formula; space group; theory; result
wurtzite MgTe; P63mc; r²SCAN; unit cell volume (Z = 2) 135.3 Å³
RhPt2Al4; R-3m; SevenNet-l3i5 (machine-learned potential); "unit cell volume (hexagonal axes) 325.6 Å³; number of atoms in the cell 21"
MgSiN2; R3m; r²SCAN; "unit cell volume (hexagonal axes) 129.6 Å³; number of atoms in the cell 12; volume per atom 10.80 Å³"
Cu2SO4; Fddd; r2SCAN+rVV10; unit cell volume (Z = 8) 679.3 Å³
Nb2Ni3P4; P-62m; r2SCAN+rVV10; unit cell volume (9 atoms) 119.6 Å³
MgPt4PdSb; P4/mmm; optB86b-vdW; "unit cell volume (Z = 1) 119.1 Å³; volume per atom 17.02 Å³"
face-centered cubic Ni; -; PBEsol; unit cell volume (4 atoms) 41.60 Å³
MgYScAl; F-43m; LDA; unit cell volume (16 atoms) 343.3 Å³
Ge8Si7C; Cm; PBE; "unit cell volume 657.8 Å³; number of atoms in the cell 32"
KSrNb2O6; P4/mmm; r²SCAN; unit cell volume (10 atoms) 129.4 Å³
K4BeN2; R-3m; HSE06; "unit cell volume (hexagonal axes) 449.0 Å³; number of atoms in the cell 21; volume per atom 21.38 Å³"
VPtP; Pnma; PBE; unit cell volume (Z = 4) 167.0 Å³